neptunium(III) bromide in P6₃/m, No. 176 by N12 (remark: other calculations of this phase find no net moment) => magnetic moment 4.0 μB per formula unit
RbMnSe₂O₆ in P6₃mc, No. 186 by r²SCAN (remark: another spin order may be lower) => magnetic moment 4.0 μB per formula unit
indium metaphosphate in Cc, No. 9 by r2SCAN+rVV10 => magnetic moment 0.00 μB per formula unit
RbLuSe₂ in R-3m, No. 166 by r2SCAN+rVV10 => magnetic moment 0.00 μB per formula unit
Ag₃TaSe₄ in P-43m, No. 215 by r2SCAN+rVV10 => magnetic moment 0.00 μB per formula unit
Cu₂TiSe₃ in Pmmn, No. 59 by r²SCAN => magnetic moment 0.00 μB per formula unit
cerium tritelluride in Cmcm, No. 63 by AM05 (remark: in its own antiferromagnetic order) => magnetic moment 0.00 μB per formula unit
Li₂BaEuSb₂ in P-3m1, No. 164 by r2SCAN+rVV10 (remark: the magnetic order is undecided) => magnetic moment 7.00 μB per formula unit